r²SCAN+rVV10 run on C10H8CdClN3O2 (P-1, triclinic) finished: mean Bader basin volume (Cd) = 16.2 Å³, mean Bader basin volume (C) = 9.6 Å³, mean Bader basin volume (O) = 17.7 Å³, mean Bader basin volume (N) = 12.2 Å³, mean Bader basin volume (H) = 6.2 Å³, mean Bader basin volume (Cl) = 32.2 Å³
r²SCAN+rVV10 run on Ba5La3S8 (R-3m, rhombohedral) finished: mean Bader basin volume (Ba) = 27.3 Å³, mean Bader basin volume (La) = 23.1 Å³, mean Bader basin volume (S) = 32.8 Å³
DFT-r2SCAN run on SrMg4 (I4/m) finished: mean Bader basin volume (Sr) = 23.0 Å³, mean Bader basin volume (Mg) = 29.3 Å³
DFT-r2SCAN run on Na2Zn(PO4)(OH) (P21/c) finished: mean Bader basin volume (Na) = 8.8 Å³, mean Bader basin volume (Zn) = 10.9 Å³, mean Bader basin volume (H) = 1.6 Å³, mean Bader basin volume (P) = 2.9 Å³, mean Bader basin volume (O) = 16.9 Å³
r²SCAN+U run on β-MnTe2O5 finished: mean Bader basin volume (Mn) = 10.3 Å³, mean Bader basin volume (Te) = 18.1 Å³, mean Bader basin volume (O) = 15.6 Å³
r²SCAN+U+rVV10 run on K2AgFeCl6 (P21/c, monoclinic) finished: mean Bader basin volume (K) = 20.7 Å³, mean Bader basin volume (Ag) = 18.3 Å³, mean Bader basin volume (Fe) = 9.3 Å³, mean Bader basin volume (Cl) = 29.2 Å³
r²SCAN+U run on Ni(VO)2(PO4)2 (P21/c, monoclinic) finished: mean Bader basin volume (Ni) = 8.9 Å³, mean Bader basin volume (V) = 7.2 Å³, mean Bader basin volume (P) = 2.7 Å³, mean Bader basin volume (O) = 14.1 Å³
DFT-r2SCAN run on Y5Pt2O12 (C2/m, monoclinic) finished: mean Bader basin volume (Y) = 12.6 Å³, mean Bader basin volume (Pt) = 11.8 Å³, mean Bader basin volume (O) = 13.8 Å³
DFT-r2SCAN run on LaCo4Ga8 (I4/mmm, tetragonal) finished: mean Bader basin volume (La) = 20.2 Å³, mean Bader basin volume (Co) = 13.2 Å³, mean Bader basin volume (Ga) = 15.2 Å³
r²SCAN+rVV10 run on La6Ge2AsTe3 (C2/m, monoclinic) finished: mean Bader basin volume (La) = 24.1 Å³, mean Bader basin volume (Ge) = 37.6 Å³, mean Bader basin volume (As) = 36.6 Å³, mean Bader basin volume (Te) = 43.1 Å³
DFT-r2SCAN run on HfNiRhZn (I-4m2, tetragonal) finished: mean Bader basin volume (Hf) = 12.5 Å³, mean Bader basin volume (Ni) = 14.0 Å³, mean Bader basin volume (Rh) = 18.6 Å³, mean Bader basin volume (Zn) = 12.5 Å³
DFT-r2SCAN run on Pr3NiGa10 (Pmmm, orthorhombic) finished: mean Bader basin volume (Pr) = 21.9 Å³, mean Bader basin volume (Ni) = 14.6 Å³, mean Bader basin volume (Ga) = 19.7 Å³
DFT-r2SCAN run on LaCu2Al (R-3m, rhombohedral) finished: mean Bader basin volume (La) = 24.5 Å³, mean Bader basin volume (Cu) = 20.5 Å³, mean Bader basin volume (Al) = 13.8 Å³
DFT-r2SCAN run on ZrTi2Ni3PdAs4 (Pm, monoclinic) finished: mean Bader basin volume (Zr) = 13.3 Å³, mean Bader basin volume (Ti) = 10.4 Å³, mean Bader basin volume (Ni) = 12.8 Å³, mean Bader basin volume (Pd) = 18.4 Å³, mean Bader basin volume (As) = 20.4 Å³
DFT-r2SCAN run on Pa8ZrS17 (C2/m) finished: mean Bader basin volume (Pa) = 19.5 Å³, mean Bader basin volume (Zr) = 12.4 Å³, mean Bader basin volume (S) = 25.1 Å³
DFT-r2SCAN run on Sr2Cu6P3 (P-62m, hexagonal) finished: mean Bader basin volume (Sr) = 18.5 Å³, mean Bader basin volume (Cu) = 14.3 Å³, mean Bader basin volume (P) = 23.8 Å³
DFT-r2SCAN run on AgCuHgGeS4 (I-4, tetragonal) finished: mean Bader basin volume (Ag) = 21.4 Å³, mean Bader basin volume (Cu) = 13.8 Å³, mean Bader basin volume (Hg) = 24.4 Å³, mean Bader basin volume (Ge) = 13.5 Å³, mean Bader basin volume (S) = 24.5 Å³
r²SCAN+rVV10 run on ordered KBr0.2Cl0.8 (C2/m, monoclinic) finished: mean Bader basin volume (K) = 21.4 Å³, mean Bader basin volume (Br) = 45.7 Å³, mean Bader basin volume (Cl) = 39.7 Å³
r²SCAN+rVV10 run on La3PtNTe (P21/m, monoclinic) finished: mean Bader basin volume (La) = 26.2 Å³, mean Bader basin volume (Pt) = 38.3 Å³, mean Bader basin volume (N) = 16.3 Å³, mean Bader basin volume (Te) = 49.8 Å³
r²SCAN+rVV10 run on C17H15CuNO4 (P-1, triclinic) finished: mean Bader basin volume (N) = 13.3 Å³, mean Bader basin volume (H) = 6.6 Å³, mean Bader basin volume (Cu) = 9.3 Å³, mean Bader basin volume (C) = 9.8 Å³, mean Bader basin volume (O) = 15.6 Å³
DFT-r2SCAN run on TiNb6Mn2 (C2/m) finished: mean Bader basin volume (Ti) = 11.9 Å³, mean Bader basin volume (Nb) = 17.8 Å³, mean Bader basin volume (Mn) = 16.6 Å³
DFT-r2SCAN run on Ba3PtGa3 (C2/m, monoclinic) finished: mean Bader basin volume (Ba) = 31.4 Å³, mean Bader basin volume (Pt) = 30.5 Å³, mean Bader basin volume (Ga) = 30.8 Å³
DFT-r2SCAN run on Zr2RhPt (Amm2, orthorhombic) finished: mean Bader basin volume (Zr) = 13.7 Å³, mean Bader basin volume (Rh) = 22.7 Å³, mean Bader basin volume (Pt) = 24.6 Å³
r²SCAN+U run on TlPu2Br6 (P-31m, trigonal) finished: mean Bader basin volume (Tl) = 35.1 Å³, mean Bader basin volume (Pu) = 23.3 Å³, mean Bader basin volume (Br) = 43.4 Å³
r²SCAN+rVV10 run on CeSe4Cl6 (P-1, triclinic) finished: mean Bader basin volume (Ce) = 17.5 Å³, mean Bader basin volume (Se) = 26.1 Å³, mean Bader basin volume (Cl) = 32.3 Å³
DFT-r2SCAN run on ZrPdCuAl (P-3m1, trigonal) finished: mean Bader basin volume (Zr) = 14.2 Å³, mean Bader basin volume (Pd) = 22.7 Å³, mean Bader basin volume (Cu) = 18.2 Å³, mean Bader basin volume (Al) = 9.8 Å³
DFT-r2SCAN run on murchisite (Cr5S6) (P-31c, trigonal) finished: mean Bader basin volume (Cr) = 10.1 Å³, mean Bader basin volume (S) = 22.0 Å³
DFT-r2SCAN run on Sr2Pt3Al4Si (P-4m2, tetragonal) finished: mean Bader basin volume (Sr) = 17.7 Å³, mean Bader basin volume (Pt) = 34.4 Å³, mean Bader basin volume (Al) = 8.3 Å³, mean Bader basin volume (Si) = 25.4 Å³
r²SCAN+rVV10 run on Ba2PdAsH (P21/m, monoclinic) finished: mean Bader basin volume (Ba) = 29.2 Å³, mean Bader basin volume (Pd) = 23.8 Å³, mean Bader basin volume (As) = 36.0 Å³, mean Bader basin volume (H) = 11.6 Å³
DFT-r2SCAN run on Sc5Sn3As (P63/mcm, hexagonal) finished: mean Bader basin volume (Sc) = 12.7 Å³, mean Bader basin volume (Sn) = 37.3 Å³, mean Bader basin volume (As) = 25.3 Å³
DFT-r2SCAN run on Mo2SbSe2 (P21/m) finished: mean Bader basin volume (Mo) = 15.1 Å³, mean Bader basin volume (Sb) = 26.1 Å³, mean Bader basin volume (Se) = 22.7 Å³
DFT-r2SCAN run on Cs2Pd4U6S17 (P4/mnc, tetragonal) finished: mean Bader basin volume (Cs) = 35.6 Å³, mean Bader basin volume (Pd) = 18.9 Å³, mean Bader basin volume (U) = 18.9 Å³, mean Bader basin volume (S) = 26.0 Å³